r2SCAN gives monoclinic hafnium disulfide (C2/m, #12) a theoretical density of 5.949 g/cm³, an average nearest-neighbor distance of 2.519 angstrom, a unit-cell parameter a of 18.68 angstrom, a lattice parameter b of 3.678 angstrom, a c-axis length of 5.914 angstrom and a conventional-cell β of 90.41 deg. Measurements on HfS2 (P-3m1) find a density of 6.03 g/cm³. r2SCAN with HSE06 band edges gives interstitial Te in Bi2TeO6 (P21/c) (remark: further charges may be stable) a ZPL energy for hole capture by the +3 charge state of 2.58 eV, an E_rel (h⁺ capture at q = +3) of 1.10 eV, a mean phonon energy ħω for hole capture at q = +3 of 34 meV, a classical hole capture barrier from the configuration coordinate diagram (initial charge +3) of 0.50 eV, a free-to-bound emission peak (radiative hole capture, initial q = +3) of 1.48 eV and an emission linewidth at room temperature for hole capture by the +3 charge state of 0.60 eV. BLYP gives orthorhombic Mg3Ni4Pd2Sb3 (Imm2, #44) an average volume per atom of 17 Å^3/atom. r2SCAN predicts that hexagonal MnRhGe (P-62m, #189) has a zz component of the Mn electric-field-gradient tensor in its principal axis system of -2.13 ×10²¹ V/m², a Mn-site field-gradient asymmetry parameter of 0.44, an absolute value of the nuclear quadrupole coupling constant of manganese of 17.0 MHz, a highest Mn NQR frequency of 4.92 MHz, a zz component of the Rh electric-field-gradient tensor in its principal axis system of -0.48 ×10²¹ V/m² and a Rh-site field-gradient asymmetry parameter of 0.10. r2SCAN gives Al5As3S3 (Pmm2) an average volume per atom of 23 Å^3/atom. r2SCAN+rVV10 with HSE06 band edges gives ZrNi3 (10-11) (P6_3/mmc)/Th3N4 (0001) (R-3m) (remark: this method failed a lab check: a barrier's change between two metals on one substrate) an electron injection barrier of 0.57 eV and a hole injection barrier of 1.66 eV. PBEsol gives tetragonal Ir3PtCu4 (P4/mmm, #123) a lowest Γ-point phonon frequency excluding acoustic modes (imaginary reported as negative) of 52.29 1/cm, a phonon-limited basal-plane resistivity at room temperature of 16.16 uOhm cm, a phonon contribution to the c-axis resistivity at room temperature of 29.64 uOhm cm, an electron-phonon coupling constant λ of 0.585 and a mean free path of electrons at room temperature of 3.503 nm. r2SCAN gives hexagonal Ce3ZnAlS7 (P6_3, #173) (at 300 K) a 50% thermal conductivity accumulation frequency of 36 1/cm and a 90% thermal conductivity accumulation frequency of 95 1/cm. r2SCAN gives tetragonal UPtGa5 (P4/mmm, #123) a G of 64.8 GPa, an elastic modulus of 161 GPa, a Poisson's ratio of 0.24, a theoretical density of 10.1 g/cm³, a bulk modulus B of 105 GPa and a universal elastic anisotropy index of 0.14. vdW-DF3-opt2 gives orthorhombic carbon dioxide (Pbcn, #60) a computed E_gap of 6.4 eV. HSE06 predicts that CuCoCl3 (C2/m) has a largest unsigned sphere-projected magnetic moment among cobalt sites of 2.56 μ_B. r2SCAN predicts that tetragonal Ni4Pt5Zn (P4/mmm, #123) has a N(EF) of 0.81 per eV per atom. r2SCAN+rVV10 gives tetragonal MgHg2Cd2Se5 (I-4m2, #119) a zz component of the Mg electric-field-gradient tensor in its principal axis system of 0.42 ×10²¹ V/m², a Mg-site field-gradient asymmetry parameter of 0.00, an absolute value of the nuclear quadrupole coupling constant of magnesium of 2.03 MHz, a highest Mg NQR frequency of 0.609 MHz and a zz component of the Cd electric-field-gradient tensor in its principal axis system of -0.131 ×10²¹ V/m². PET-OMAD-S (machine-learned potential) gives Ag2ZrSSe2 (Cmc21) (remark: without LO-TO splitting) a top zone-centre optical mode of 366 1/cm. mBEEF gives rhombohedral Rh3Tl4 (R-3m, #166) an average volume per atom of 20 Å^3/atom. HSE06+SOC gives electrons in Ag2CdSiSe3S (Cm) a Seebeck coefficient at 600 K and a carrier concentration of 1e+18 cm⁻³ of -356 μV/K, a Seebeck coefficient at 600 K and a carrier concentration of 1e+19 cm⁻³ of -172 μV/K and a Seebeck coefficient at 600 K and a carrier concentration of 1e+20 cm⁻³ of -54 μV/K.